Computed values

Compound  Symmetry  Functional  Result
Zr₅Cs₄O₁₂  R3̄m, No. 166  r2SCAN+rVV10  volume of the unit cell (hexagonal axes, 63 atoms) 1084 Å³
Na2CdSn  P63/mmc  rev-vdW-DF2  volume of the unit cell 219.7 Å³; number of formula units Z 2
AlBNAs  P3m1, No. 156  LDA  volume of the unit cell (4 atoms) 53.96 Å³; volume per atom 13.49 Å³
C₆H₆N₂O₄S  Cc, No. 9  r2SCAN+D3(BJ)  volume of the unit cell 757.8 Å³; number of formula units Z 4